Calculated properties

| formula | space group | case | functional | remark | result |
|---|---|---|---|---|---|
| Fm-3m Na2S(111) on P-421m BaS3(101) | - | - | r2SCAN+rVV10 | - | ideal work of separation 0.387 J/m^2; shortest distance across the interface 2.83 Å; interface dipole potential -0.522 eV |
| LuPd2Si | Pnma | - | r²SCAN | metallic, and in good metals electrons carry most of the heat | B/G ratio 2.50; compressional wave velocity 4.66 km s⁻¹; transverse sound velocity 2.38 km s⁻¹; Debye velocity 2.66 km s⁻¹; Debye temperature 309 K; minimum phonon thermal conductivity 0.80 W/(m K) |
| MoYN2 | Pnma | - | r²SCAN | - | PDOS(EF) of yttrium 4d orbitals per eV per atom of Y 0.034; PDOS(EF) of molybdenum 4d orbitals per eV per atom of Mo 0.16; PDOS(EF) of nitrogen 2p orbitals per eV per atom of N 0.048 |
| Al2CaAs2O7 | R32 | - | r²SCAN | signs depend on the cell's orientation | r11 -0.93 pm/V; r41 -0.13 pm/V |
| Al2Sr3Si4 | C2/m | - | r²SCAN | - | principal EFG component Vzz at the Al site 0.56 ×10²¹ V/m²; ηQ(Al) 0.17; Al NQCC (absolute value) 1.98 MHz; highest ν_NQR(Al) 0.591 MHz |
| La3SiN3Se2 | R-3 | - | HSE06 | - | theoretical direct band gap 3.13 eV; theoretical SOC-corrected band gap 3.10 eV |
| RaPo | Fm-3m | temperature: 300 | HSE06 | - | highest principal lattice thermal conductivity at 300 K from the Peierls–Boltzmann equation with the HSE06 hybrid functional 4.36 W/(m K); isotopically pure mean κL at 300 K (HSE06, BTE) 4.36 W/(m K); relative contribution of four-phonon processes to the scattering of heat-carrying modes at 300 K, from the Boltzmann transport equation with HSE06 24.0 %; mean free path above which phonons carry half of the heat at 300 K (Boltzmann transport, HSE06) 29.9 nm; κL along a at 300 K (HSE06, BTE) 4.36 W/(m K); b-axis lattice thermal conductivity at 300 K (HSE06, phonon BTE) 4.36 W/(m K) |
| InAuTe2 | I-42m | - | r2SCAN+rVV10 | - | hole effective mass in the ab plane 0.36 m₀; c-axis hole mass mh,c 1.0 m₀ |
| IrMnSrO6 | P312 | 600 K | r2SCAN+U | - | median speed of heat-carrying phonons along the highest-κ direction 2.1 km s⁻¹; median τph (heat carriers, highest-κ direction) 5.1 ps |
| As2Se3 | C2/m | small hole polaron | r2SCAN+rVV10 | no self-trapped carrier was found | trapping energy E_trap 0.00 eV |
| CoLaSr | Cmcm | - | PBEsol | - | electronic density of states near the Fermi level (within about 0.4 eV) 1.307 states/eV per atom |
| Zn5Ir3 | Cmmm | - | r²SCAN | - | rigidity modulus 65 GPa; tensile modulus 177 GPa |
| Ta2K3AsSe11 | Cc | - | rVV10 | - | heat of formation -0.70 eV atom⁻¹ |
| NbLiO2 | P63/mmc | temperature: 300, grain: 20 | Boltzmann equation in PET-MAD, on a structure that the potential relaxed and DFT didn't | - | average lattice thermal conductivity at 300 K for a grain size of 20 nm (BTE, machine-learning potential) 6.93 W/(m K) |
| C12H17IO3 | P21 | - | r2SCAN+rVV10 | - | density of states effective mass for electrons 4.0 m₀; conduction-band effective DOS at 300 K 2e+20 per cm³; energy distance from the lowest conduction band to the next 0.15 eV; hole mass 3.1 m₀; mh* (DOS) 2.8 m₀; effective valence band density of states (300 K) 1.2e+20 per cm³ |
| YNi2Si2 | I4/mmm | partner: Mg(0001) | r2SCAN+rVV10 | - | work of adhesion to Mg(0001) (r2SCAN+rVV10) 2.14 J/m^2 |
| LaNiGa | Pnma | (201) surface, no spin | r²SCAN | - | work function 3.25 eV |
| ordered In1.75Ga0.25Bi | C2/m | - | r2SCAN+rVV10 | - | density of electronic states at εF 0.42 per eV per atom |
| Ir2RhW | Ama2 | - | r²SCAN | - | density of electronic states at εF 0.58 per eV per atom |
| BiOTeSe2 | P4/nmm | - | r²SCAN | - | Bi–O nearest-neighbor distance 2.37 Å; Te–Se nearest-neighbor distance 2.57 Å |
| BaK2P2O7 | R32 | - | HSE06 | - | theoretical band gap Eg 6.24 eV |
| Mg2ZrS4 | Cmcm | - | r²SCAN | - | c-axis hole mass mh,c 0.42 m₀; hole effective mass along b 1.6 m₀; a-axis hole effective mass 2.5 m₀ |
| SnCr3Cu2S8 | R-3m | 300 K | r²SCAN | metallic, and in good metals electrons carry most of the heat; the lattice part leaves out scattering by electrons, so may be too high | a-axis lattice thermal conductivity 12 W/(m K); LTC along the b-axis 12 W/(m K); c-axis lattice thermal conductivity 13 W/(m K) |
| Ni2SiS4 | Fd-3m | - | PBEsol+SOC | - | electronic density of states near the Fermi level (within about 0.4 eV) 0.729 states/eV per atom |
| In2Ca3O6 | Pmc21 | - | r²SCAN | - | volume per atom 13.3 A^3/atom |
| ZnNi2V | Fm-3m | - | r²SCAN | - | theoretical band gap Eg 0.00 eV |
| gamma-AgMgSb | - | - | r2SCAN+rVV10 | without LO-TO splitting | maximum zone-center phonon frequency (no LO-TO splitting) 177 cm^-1 |
| Ti3O | P-31c | - | r²SCAN | - | rigidity modulus 52 GPa; tensile modulus 142 GPa |
| CrLaSe3 | Pnma | neutral chromium monovacancy (V_Cr), in the chromium-rich limit | r²SCAN | - | ΔEf 2.91 eV |
| ordered Hf0.5Ti0.5Cr2 | F-43m | (1,1) superlattice | PBEsol | - | heat of formation -0.10 eV atom⁻¹ |
| NbCa2O3N | Cmc21 | - | r²SCAN | - | Ca rms displacement from equilibrium along a, ⟨u_a²⟩^(1/2), at 298 K 0.074 Å; r.m.s. amplitude of vibration of calcium parallel to the b axis at 298 K 0.084 Å; rms thermal displacement of Ca atoms parallel to c at 298 K 0.085 Å; Nb rms displacement from equilibrium along a, ⟨u_a²⟩^(1/2), at 298 K 0.065 Å; r.m.s. amplitude of vibration of niobium parallel to the b axis at 298 K 0.062 Å; rms thermal displacement of Nb atoms parallel to c at 298 K 0.060 Å |
| K5OBrCl2 | Immm | - | r2SCAN+rVV10 | - | hull distance 21 meV atom⁻¹; cohesive energy (E_coh) 3.13 eV atom⁻¹; mass density 2.24 g/cm³ |